[DFT (r2SCAN)] CaInSn2 in #123: number of electrons in occupied 5s states per In atom = 1.4, indium 5s band centre (filled states only, Fermi level at zero) = -5.02 eV, number of electrons in occupied 5p states per In atom = 2.0, indium 5p band centre (filled states only, Fermi level at zero) = -3.32 eV, number of electrons in occupied 5s states per Sn atom = 1.6, tin 5s band centre (filled states only, Fermi level at zero) = -6.85 eV
[DFT (r2SCAN)] CePuN2 in R-3m: abs(m_spin) on Ce (SOC) = 0.06 μB, abs(m_spin) on Pu (SOC) = 4.10 μB, abs(m_spin) on N (SOC) = 0.13 μB
[DFT (r2SCAN)] Y2Co2GeC in #71: net magnetic moment μ = 0.00 μB/atom
[DFT (r2SCAN)] CaPd6Ga4 in #187: ħω_p = 3.99 eV, vF,rms = 5.83 ×10⁵ m/s, ρλ = 19.3 ×10⁻¹⁶ Ω m², lowest plasma frequency ωp = 3.84 eV, maximum plasma energy ħω_p = 4.06 eV, ρλ product along the best axis = 19.2 ×10⁻¹⁶ Ω m²
[r²SCAN + SOC] BaFeAsO in P4/nmm: mL(Fe) with spins along the c direction = 0.067 μB, orbital magnetic moment of iron with spins along the a axis = 0.069 μB, orbital magnetic moment of oxygen with spins along the a axis = 0.003 μB
[r²SCAN+U] SrCaCrF7 in #62: rms vibrational amplitude of strontium along a single axis at T = 298 K = 0.097 Å, rms vibrational amplitude of calcium along a single axis at T = 298 K = 0.091 Å, rms vibrational amplitude of chromium along a single axis at T = 298 K = 0.081 Å, rms vibrational amplitude of fluorine along a single axis at T = 298 K = 0.128 Å
[r²SCAN+rVV10] Al2AsSb in #25: computed lowest direct bandgap = 0.897 eV
[hybrid DFT (HSE06)] amorphous AlN, interstitial C, mean over sites (remark: this method failed its lab check in oxides; a learned potential made the glass): double acceptor level (−/2−) above Ev = 2.57 eV, double acceptor level (−/2−) below Ec = 0.95 eV, transition level (2+/0) above Ev = 1.87 eV, transition level (2+/0) below Ec = 1.64 eV, transition level (0/2−) above Ev = 2.48 eV, transition level (0/2−) below Ec = 1.03 eV
[Stillinger-Weber (force field)] Zn5S3Te2 in #5, under uniaxial strain of +1.5% in the [010] direction: wavenumber of the lowest-lying optical phonon at the Brillouin zone centre (negative if imaginary) = 104.7 cm^-1
[hybrid DFT (HSE06)] C14H10O2N2Cl2 in P-1: computed band gap = 2.60 eV
[B1WC] In8PAs3Sb4 in #160 (remark: doubtful: the k-mesh, or the interpolation on it, may be too coarse): computed maximum gap around the Fermi energy = 0.355 eV, computed energy of the lowest unoccupied state relative to the highest occupied state = 0.355 eV
[DFT (r2SCAN)] Mg3NbPt4 in #123: R(450 nm) = 55 %, R(550 nm) = 62 %, R(633 nm) = 63 %, R(650 nm) = 65 %